r²SCAN with HSE06 band edges gives a selenium dopant on a sulfur site in orthorhombic Bi4Cu4S9 [Pnma, no. 62] (site 4c at 0.03 0.25 0.88, in the growth that favours it most) a midgap formation energy of 0.07 eV.
r²SCAN+U predicts that cubic (NH4)2NaCrF6 [Fm-3m, no. 225] has a Cr magnetic moment of 2.39 μB.